DFT results

crystal; space group; functional; result
Al3Ge5Si2As2; Pmm2, no. 25; r2SCAN; "unit cell volume 269.8 Å³; number of formula units Z 1"
Ta5Ru6Cu; Immm, no. 71; PBEsol; unit cell volume (24 atoms) 359.5 Å³
ReO3-type ScF3; -; LDA; "cell volume V 62.73 Å³; number of formula units Z 1"
chalcopyrite ZnSiP2; I-42d; PET-OMAD-S (machine-learned potential); unit cell volume (Z = 4) 299.5 Å³
NaZr2Se3Br3; P31m, no. 157; r²SCAN+rVV10; "cell volume 253.5 Å³; number of formula units Z 1; volume per atom 28.17 Å³"
Sc3RhInAl2Ge2; Amm2, no. 38; r2SCAN; volume of the conventional unit cell (Z = 2) 325.6 Å³
Rb2SBr4; I4/mmm; PET-OMat-S (machine-learned potential); "cell volume 562.5 Å³; number of atoms in the cell 14; volume per atom 40.18 Å³"
Nb2VAu; P4/mmm, no. 123; r2SCAN; volume of the unit cell (Z = 1) 66.88 Å³